## SrFeOSe (Cmc21)
r2SCAN results
occupation n_3d per Fe atom: 6.3
occupied Fe 3d band center relative to the valence band maximum: -2.93 eV
occupation n_2p per O atom: 5.2
occupied O 2p band center relative to the valence band maximum: -4.70 eV
occupation n_4p per Se atom: 5.2
occupied Se 4p band center relative to the valence band maximum: -3.07 eV

## Ag4CdGe2S7 (Cc)
r2SCAN results
occupation n_4d per Ag atom: 9.8
occupied Ag 4d band center relative to the valence band maximum: -2.95 eV
occupation n_4d per Cd atom: 10
occupied Cd 4d band center relative to the valence band maximum: -8.39 eV
occupation n_4s per Ge atom: 1.2
occupied Ge 4s band center relative to the valence band maximum: -10.49 eV

## Sc4Pt9Al24 (P-1)
r2SCAN results
occupation n_3d per Sc atom: 2.0
scandium 3d band centre (filled states only, Fermi level at zero): -1.93 eV
occupation n_5d per Pt atom: 9.0
platinum 5d band centre (filled states only, Fermi level at zero): -4.69 eV
occupation n_3p per Al atom: 2.2
aluminum 3p band centre (filled states only, Fermi level at zero): -3.92 eV

## Ba4PtAg3 (Pmm2)
r2SCAN results
occupation n_5p per Ba atom: 6.0
barium 5p band centre (filled states only, Fermi level at zero): -14.33 eV
occupation n_5d per Pt atom: 9.5
platinum 5d band centre (filled states only, Fermi level at zero): -2.56 eV
occupation n_4d per Ag atom: 9.9
silver 4d band centre (filled states only, Fermi level at zero): -5.03 eV